Calculated properties

r²SCAN+rVV10 predicts that Nb2OF8 (#13) has an electron mass (at 5° from a) of 6.9 m_e and an electron mass (at 5° from the normal to the ab plane) of 40 m_e.
r²SCAN+rVV10 predicts that Sb2Se2S (#160) has an electron mass (in the ab plane) of 0.19 m_e and an electron mass (along c) of 1.1 m_e.
r2SCAN gives Ca3C3Se (#65) an electron mass (along b) of 0.22 m_e, an electron mass (along c) of 0.81 m_e and an electron mass (along a) of 1.3 m_e.
r²SCAN+rVV10 predicts that Ag2SiF7 (#15) has an electron mass (at 15° from the normal to the bc plane) of 2.2 m_e and an electron mass (at 15° from c) of 3.7 m_e.
r²SCAN+rVV10 gives C13H9ClN2O2S (#2) an electron mass (at 5° from the normal to the ac plane) of 2.5 m_e and an electron mass (at 4° from [101]) of 15 m_e.
r2SCAN gives Rb2BrClF8 (#71) an electron mass (along c) of 8.9 m_e, an electron mass (along b) of 10 m_e and an electron mass (along a) of 13 m_e.
r2SCAN predicts that SnGe4O9 (#5) has an electron mass (along c) of 0.75 m_e, an electron mass (normal to the bc plane) of 2.4 m_e and an electron mass (along b) of 3.2 m_e.
r²SCAN+rVV10 gives BaYCuTe2S (#63) an electron mass (along a) of 0.27 m_e, an electron mass (along b) of 0.57 m_e and an electron mass (along c) of 0.74 m_e.
r²SCAN+rVV10 gives C12H11NO3 (#2) an electron mass (at 7° from [1−1−1]) of 4.0 m_e, an electron mass (at 6° from [110]) of 7.3 m_e and an electron mass (at 10° from [1−11]) of 12 m_e.
r²SCAN+rVV10 gives K3Pr2DyTe6 (C2/m) an electron mass (along a) of 0.42 m_e, an electron mass (along b) of 0.42 m_e and an electron mass (normal to the ab plane) of 0.72 m_e.
r2SCAN gives CoRhIO6 (P-31c) an electron mass (in the ab plane) of 0.87 m_e and an electron mass (along c) of 0.64 m_e.
r2SCAN gives CsAu(N3)4 (#15) an electron mass (at 8° from [10−1]) of 2.3 m_e, an electron mass (along b) of 6.5 m_e and an electron mass (at 20° from [101]) of 18 m_e.
r2SCAN predicts that RbLiCd3O4 (Cm) has an electron mass (at 8° from the normal to the bc plane) of 0.26 m_e, an electron mass (along b) of 0.28 m_e and an electron mass (at 8° from c) of 0.31 m_e.
r²SCAN+rVV10 gives C4H10BN3 (#14) an electron mass (at 16° from [101]) of 4.5 m_e, an electron mass (at 10° from [10−1]) of 6.4 m_e and an electron mass (along b) of 8.0 m_e.
r2SCAN gives CeVO4Cl (#12) an electron mass (along b) of 10 m_e and an electron mass (at 10° from c) of 30 m_e.
r²SCAN+rVV10 predicts that C18H8B2N4S4 (#2) has an electron mass (at 7° from b) of 3.7 m_e, an electron mass (at 12° from the normal to the ab plane) of 13 m_e and an electron mass (at 2° from the normal to the bc plane) of 40 m_e.
r2SCAN predicts that GaAlO3 (#33) has an electron mass (along c) of 0.34 m_e, an electron mass (along a) of 0.34 m_e and an electron mass (along b) of 0.34 m_e.
r²SCAN+rVV10 predicts that C16H16N2O2S2 (#15) has an electron mass (along [10−1]) of 2.9 m_e, an electron mass (at 18° from [101]) of 7.8 m_e and an electron mass (along b) of 22 m_e.
r²SCAN+rVV10 gives YAl3Cl12 (P3112) an electron mass (along c) of 44 m_e.
r²SCAN+rVV10 gives K2NaBAs2 (#12) an electron mass (at 14° from a) of 0.69 m_e, an electron mass (along b) of 1.1 m_e and an electron mass (at 14° from the normal to the ab plane) of 1.9 m_e.
r2SCAN gives RbAgCO3 (#73) an electron mass (along c) of 1.3 m_e, an electron mass (along b) of 2.2 m_e and an electron mass (along a) of 4.1 m_e.
r2SCAN gives Sr2Ag2TeSF2 (#99) an electron mass (in the ab plane) of 0.33 m_e and an electron mass (along c) of 0.42 m_e.
r²SCAN+U gives Li2FeW2O8 (#2) an electron mass (at 2° from c) of 4.1 m_e, an electron mass (at 21° from b) of 6.7 m_e and an electron mass (at 5° from the normal to the bc plane) of 34 m_e.
r2SCAN gives pseudobrookite-type MgTi2O5 an electron mass (along a) of 0.98 m_e and an electron mass (along c) of 2.8 m_e.